Q: What does r2SCAN+rVV10 give for niobium tantalum tellurium oxide glass (Nb0.35Ta0.07Te0.58O2.21) (remark: a learned potential made the glass)?
A: The vibrational specific heat (harmonic, T = 100 K) is 0.180 J/(g K), the vibrational specific heat (harmonic, T = 150 K) is 0.259 J/(g K), the vibrational specific heat (harmonic, T = 200 K) is 0.318 J/(g K), the vibrational specific heat (harmonic, T = 250 K) is 0.363 J/(g K), the vibrational specific heat (harmonic, T = 300 K) is 0.395 J/(g K) and the vibrational specific heat (harmonic, T = 400 K) is 0.438 J/(g K).

Q: What does r2SCAN+rVV10 give for amorphous Sb20Ge14Se50Te16 (remark: a learned potential made the glass)?
A: The vibrational specific heat (harmonic, T = 100 K) is 0.196 J/(g K), the vibrational specific heat (harmonic, T = 150 K) is 0.227 J/(g K), the vibrational specific heat (harmonic, T = 200 K) is 0.241 J/(g K), the vibrational specific heat (harmonic, T = 250 K) is 0.249 J/(g K), the vibrational specific heat (harmonic, T = 300 K) is 0.253 J/(g K) and the vibrational specific heat (harmonic, T = 400 K) is 0.258 J/(g K).